Formula	Space group	Theory	Result
trigonal Y3Se2	P-3m1, No. 164	r²SCAN+rVV10	volume of the unit cell (Z = 1) 131.1 Å³
cubic ZnIrTaMg	F-43m, No. 216	GGA-PBEsol	volume of the unit cell 245.6 Å³; number of formula units Z 4; volume per atom 15.35 Å³
cubic V3NbC4	Pm-3m, No. 221	r²SCAN	volume of the unit cell (Z = 1) 76.91 Å³
MnFeO4	P312	r²SCAN	volume of the unit cell (18 atoms) 164.0 Å³
orthorhombic PdMnO4	Cmmm, No. 65	r²SCAN	volume of the unit cell (12 atoms) 118.6 Å³
La2TiSeS4	Pmc21	r²SCAN+rVV10	volume of the unit cell 354.1 Å³; number of formula units Z 2
hexagonal YLaO3	P-6m2, No. 187	GGA-PBEsol	volume of the unit cell 101.3 Å³; number of atoms in the cell 5
orthorhombic AlNbHf2C4	Pmmm, No. 47	DFT-LDA	volume of the unit cell 89.42 Å³; number of atoms in the cell 8
monoclinic Hg3CdSSeTe2	Cm, No. 8	GGA-PBEsol	volume of the unit cell 488.2 Å³; number of atoms in the cell 16; volume per atom 30.51 Å³
monoclinic Cu5Ni2	C2/m, No. 12	PET-OMat-S (machine-learned potential)	volume of the unit cell (14 atoms) 160.0 Å³
monoclinic Nb2TiWO8	Pm, No. 6	GGA-PBEsol	volume of the unit cell (12 atoms) 134.3 Å³
monoclinic CoRb3F6	C2/m, No. 12	r²SCAN+U	volume of the unit cell 365.0 Å³; number of formula units Z 2
InAsO4	P3121	SevenNet-0+D3(BJ) (machine-learned potential)	volume of the unit cell 270.1 Å³; number of formula units Z 3
orthorhombic TaYN2O	Pmc2_1, No. 26	HSE	volume of the unit cell (Z = 2) 129.5 Å³
cubic CuIr	Pm-3m, No. 221	MS-B86bl	volume of the unit cell (Z = 1) 25.36 Å³; volume per atom 12.68 Å³
tetragonal Ba3SiTeSe4	I4/mcm, No. 140	r²SCAN	volume of the unit cell 1162 Å³; number of atoms in the cell 36
orthorhombic MoKCsOF5	Imm2, No. 44	HSE	volume of the unit cell 373.1 Å³; number of formula units Z 2
cubic K2SeBr6	Fm-3m, No. 225	GGA-PBE	volume of the unit cell 1231 Å³; number of formula units Z 4
orthorhombic FeTi4C3	Pmma, No. 51	r²SCAN	volume of the unit cell 373.1 Å³; number of atoms in the cell 32; volume per atom 11.66 Å³
hexagonal AgLa3SiS7	P6_3, No. 173	r²SCAN	volume of the unit cell 555.1 Å³; number of formula units Z 2
Cu3MgAl2O6	C2/m	r²SCAN	volume of the unit cell (24 atoms) 247.2 Å³
Sc5O2	C2/c	DFT-LDA	volume of the unit cell (Z = 4) 435.7 Å³
tetragonal AuNi2W	P4/mmm, No. 123	r²SCAN	volume of the unit cell (Z = 1) 54.09 Å³; volume per atom 13.52 Å³
orthorhombic Al3Rh	Pmmn, No. 59	PET-OMat-S (machine-learned potential)	volume of the unit cell 117.9 Å³; number of formula units Z 2; volume per atom 14.74 Å³
monoclinic Pt3CoGe2Si2	Pm, No. 6	GGA-PBEsol	volume of the unit cell 117.1 Å³; number of atoms in the cell 8; volume per atom 14.63 Å³
triclinic NO2F	P-1, No. 2	r²SCAN+rVV10	volume of the unit cell 102.4 Å³; number of atoms in the cell 8
monoclinic ZnCd2S2Se	Cm, No. 8	DFT-LDA	volume of the unit cell 277.1 Å³; number of formula units Z 2
CaC2-type SrC2	-	MACE-MPA-0 (machine-learned potential)	volume of the unit cell (6 atoms) 113.5 Å³
tetragonal ThOS	P4/nmm, No. 129	BLYP	volume of the unit cell 112.4 Å³; number of formula units Z 2; volume per atom 18.74 Å³
LaPtSi2	Cmcm	PET-MAD-S 1.6 (machine-learned potential)	volume of the unit cell 315.0 Å³; number of atoms in the cell 16
monoclinic CdBr2	C2/m, No. 12	r²SCAN+D3(BJ)	volume of the unit cell (Z = 4) 347.6 Å³
monoclinic Li2SbAs	P2_1/c, No. 14	r²SCAN	volume of the unit cell 336.2 Å³; number of atoms in the cell 16